Simulation summary

Compound; Space group; Functional; Remark; Result
Ru2BaSb2; I4/mmm, tetragonal; r²SCAN; -; "unit cell volume 246.4 Å³; number of formula units Z 2"
Ir3Cr; Pm-3m, cubic; PET-OMat-S (machine-learned potential); -; "volume of the conventional unit cell 55.65 Å³; number of formula units Z 1"
PbMgSnSe3; Imm2; revTPSS; -; "volume of the unit cell 308.9 Å³; number of formula units Z 2"
delafossite AlAgO2; R-3m, rhombohedral; PET-MAD-S 1.6 (machine-learned potential); -; "unit-cell volume (hexagonal axes) 132.2 Å³; number of atoms in the cell 12"
W2TaCN2; P3m1, trigonal; GGA-PBEsol; -; volume of the conventional unit cell (6 atoms) 62.35 Å³
PbCdSe2; P4/mmm, tetragonal; HSE; -; unit cell volume (Z = 1) 105.0 Å³
Zn2AuLuY2; P-3m1, trigonal; HSE; -; volume of the unit cell (Z = 1) 136.1 Å³
InTlTe5; C2, monoclinic; GGA-PBEsol; -; "cell volume V 1404 Å³; number of atoms in the cell 42"
CdHg3Sb4; P21, monoclinic; r²SCAN; -; "cell volume V 478.2 Å³; number of formula units Z 2; volume per atom 29.89 Å³"
NiFe3Mn4Ge4; Imm2, orthorhombic; r²SCAN; doubtful; unit cell volume (Z = 2) 315.7 Å³
Pt2La3Ge2; Immm, orthorhombic; HSE; -; "conventional cell volume (Z = 2) 355.7 Å³; volume per atom 25.40 Å³"
Sb4SeS3I4; Pm, monoclinic; PBE+D3(BJ); -; unit cell volume (Z = 1) 352.0 Å³
D022 Al3V; I4/mmm, tetragonal; AM05; -; "conventional cell volume 115.2 Å³; number of atoms in the cell 8; volume per atom 14.40 Å³"
gray As; R-3m; PBE+D3(BJ); -; cell volume V (hexagonal axes, 6 atoms) 125.3 Å³
Cu4ZnHgGe2S2Se6; Cm; r²SCAN; -; "unit cell volume 692.6 Å³; number of formula units Z 2; volume per atom 21.64 Å³"
AlCo3Fe2; P-3m1, trigonal; r²SCAN; -; volume of the conventional unit cell (6 atoms) 68.40 Å³
SnAl4S8; R3m, rhombohedral; HSEsol; -; "cell volume (hexagonal axes) 740.2 Å³; number of formula units Z 3"
C16H8MnN10O4; P21/c; r2SCAN+rVV10; -; cell volume (78 atoms) 950.8 Å³
vacancy-ordered double perovskite SnCs2Br6; Fm-3m, cubic; GGA-PBE; -; cell volume V (36 atoms) 1420 Å³
Sr4SbBiO; I4mm; HSE; -; unit cell volume (Z = 2) 439.4 Å³
NbTaGe2Si2; C2/m, monoclinic; HSE; -; "cell volume 183.3 Å³; number of atoms in the cell 12; volume per atom 15.27 Å³"
GaScN2; C2/m, monoclinic; GGA-PBEsol; -; "unit cell volume 165.7 Å³; number of atoms in the cell 16"
LiAuP2; C2/m; SevenNet-0 (machine-learned potential); -; "cell volume V 164.8 Å³; number of atoms in the cell 8"
KRbTeSe2; Cm, monoclinic; HSE; -; conventional cell volume (Z = 2) 354.9 Å³